First-principles data

formula  space group  functional  result
Cs3NbO4  Imm2  vdW-DF  unit cell volume (16 atoms) 441.3 Å³
tetragonal Cs2GeCl5I  I4mm, #107  HSE06  unit cell volume 627.0 Å³; number of formula units Z 2
trigonal Ba3Rh2H12  P-3m1, #164  r2SCAN  unit cell volume (17 atoms) 230.0 Å³
cubic Cu4AlSn  F-43m, #216  PBEsol  unit cell volume (Z = 4) 332.2 Å³
hexagonal ScSi2  P6/mmm, #191  LDA  unit cell volume 48.16 Å³; number of formula units Z 1
orthorhombic SrLuAgSe3  Cmcm, #63  BEEF-vdW  unit cell volume 625.9 Å³; number of formula units Z 4
SnGeO4  Pmn21  rigid-ion Morse (force field)  unit cell volume 127.7 Å³; number of formula units Z 2
trigonal Sn3Bi2Se6  P-31m, #162  r2SCAN  unit cell volume (11 atoms) 327.1 Å³
tetragonal Ga2AlN3  I-4m2, #119  mBEEF  unit cell volume (Z = 2) 131.6 Å³
Tl3PaSe4  I-43m  r2SCAN+rVV10  unit cell volume 489.6 Å³; number of formula units Z 2; volume per atom 30.60 Å³
Nb4W2AgBi  Cmcm  r2SCAN  unit cell volume 625.6 Å³; number of atoms in the cell 32
hcp Au  -  SevenNet-0 (machine-learned potential)  unit cell volume 36.31 Å³; number of atoms in the cell 2